First-principles data

Formula & Symmetry & System & Theory & Result \\
\hline
AuAl2 & Fm-3m, #225 & in the PtAl2 lattice & PBE & density of states within about 0.2 eV of the Fermi energy 0.297 states/eV per atom; average Fermi velocity 10.97 10⁵ m/s; VRH shear modulus G 40.54 GPa; E_VRH 110.7 GPa; C11 174.3 GPa; C12 118.3 GPa \\
rock-salt ZrC & - & uniaxial strain ε = +1.5% along [110] & r2SCAN & density of states within about 0.2 eV of the Fermi energy 0.133 states/eV per atom; Drude ħω_p (rms average over x, y and z) 3.268 eV; orientationally averaged ρλ figure of merit 31.26 10⁻¹⁶ Ω m²; strain energy 3.643 meV/atom; tension-positive uniaxial stress 5.930 GPa \\